We ran r2SCAN+rVV10 on hexagonal MoVSe2S2 (#187) and found that its intensity reflection coefficient at 450 nm is 39 %, its intensity reflection coefficient at 550 nm is 40 %, its intensity reflection coefficient at 633 nm is 42 % and its intensity reflection coefficient at 650 nm is 41 %.
When monoclinic C12H14AgN3O3S (#7) is calculated with r2SCAN+rVV10, the Vzz at the Ag nucleus is -15.5 ×10²¹ V/m², the ηQ(Ag) is 0.31, the Vzz at the S nucleus is -0.79 ×10²¹ V/m², the ηQ(S) is 0.27, the magnitude of CQ(S) is 1.32 MHz and the S NQR frequency ν_NQR (highest line) is 0.668 MHz.
We ran r2SCAN meta-GGA on hexagonal Al3CrZr2 (#194) and found that its site-resolved magnetic moment (Zr) is -0.38 Bohr magnetons and its site-resolved magnetic moment (Cr) is 3.15 Bohr magnetons.
We ran HSE06 hybrid DFT on orthorhombic AlSn5Co6 (#65) (+2.4% isotropic strain within the (010) plane) and found that its average DOS within approximately ±0.4 eV of the Fermi level is 0.203 states/eV per atom, its DOS spin polarization near EF is 14.92 % and its largest atomic spin magnetic moment is 1.209 Bohr magnetons.
We ran r2SCAN+rVV10 on CrO2(100)/TaP(001) and found that its shortest interatomic distance across the interface is 1.94 Å and its work function of CrO2 minus that of TaP is 1.87 eV.
We ran r2SCAN meta-GGA on orthorhombic PtRu (#59) and found that its ruthenium 4d density of states at the Fermi energy per eV per ruthenium atom is 0.96 and its platinum 5d density of states at the Fermi energy per eV per platinum atom is 0.65.
When tetragonal Rh6FeTa (#123) is calculated with r2SCAN meta-GGA, the ΔHf is -0.37 eV per atom.
When a self-localized electron in 2H delafossite InCuO2 is calculated with r2SCAN meta-GGA (remark: no self-trapped carrier was found), the trapping energy E_trap is 0.00 eV.
When monoclinic C9H17NO6 (#4) is calculated with r2SCAN+rVV10, the energy above the ground-state hull is 132 meV/atom, the cohesive energy is 4.48 eV per atom and the mass per unit volume is 1.54 g cm⁻³.
We ran r2SCAN meta-GGA on orthorhombic La7Li8Ge10 (#65) (remark: metallic, and in good metals electrons carry most of the heat) and found that its ratio of bulk modulus to shear modulus is 1.35, its longitudinal sound velocity is 4.71 km/s, its transverse sound velocity is 2.87 km/s, its mean sound velocity vm is 3.17 km/s, its Debye characteristic temperature is 339 K and its κ_min is 0.75 W/(m·K).
We ran HSE06+SOC on holes in NbRhSn (F-43m) and found that its thermoelectric power (TEP) at 300 K with doping of 1e+18 per cubic centimetre is 560 μV/K, its thermoelectric power (TEP) at 300 K with doping of 1e+19 per cubic centimetre is 365 μV/K, its thermoelectric power (TEP) at 300 K with doping of 1e+20 per cubic centimetre is 197 μV/K and its thermoelectric power (TEP) at 300 K with doping of 1e+21 per cubic centimetre is 115 μV/K.
When rhombohedral Au3Rb8Br4Cl (#166) is calculated with r2SCAN+rVV10, the average atomic basin volume of rubidium from Bader analysis is 29.4 Å^3, the average atomic basin volume of gold from Bader analysis is 51.8 Å^3, the average atomic basin volume of bromine from Bader analysis is 48.6 Å^3 and the average atomic basin volume of chlorine from Bader analysis is 42.4 Å^3.